r²SCAN+rVV10 gives Rh(001) bonded to ZnGa2O4(001) (spinel type) (remark: this method failed a lab check: a work of adhesion's change between two substrates) a work of separation of 1.56 J/m², a work of adhesion (at most twice the metal's surface energy) of 1.56 J/m² and a contact angle of 120 degrees.
r2SCAN meta-GGA predicts that NbLi5O5 [C2/m, #12] has a strongest infrared line of 340 cm-1, a strongest infrared line's intensity of 1705 km/mol, a total infrared intensity of 10085 km/mol and a highest polar longitudinal frequency of 822 cm-1.